Computed values

PBEsol gives monoclinic CuTa₂Te₄ (P2₁/m, #11) a magnetic moment of 0.00 μB per formula unit.
r2SCAN predicts that CsCl-type CaPd (Pm-3m) has a magnetic moment of 0.00 μB per formula unit.
r2SCANh gives RbCaAs (P4/nmm) a magnetic moment of 0.00 μB per formula unit.
HSE06+D3 gives Li6YBi2Sb (R3m) a magnetic moment of 0.00 μB per formula unit.
r2SCAN gives tetragonal LiMn₂F₆ (P4₂nm, #102) a magnetic moment of 0.00 μB per formula unit.
r2SCAN gives monoclinic Li₃BaCaPN₄ (P2₁, #4) a magnetic moment of 0.00 μB per formula unit.
r2SCAN gives tetragonal LaHg₂Bi (P4/mmm, #123) a magnetic moment of 0.00 μB per formula unit.
AM05 predicts that trigonal HfCrC (P3m1, #156) (remark: another spin order may be lower) has a magnetic moment of 0.61 μB per formula unit.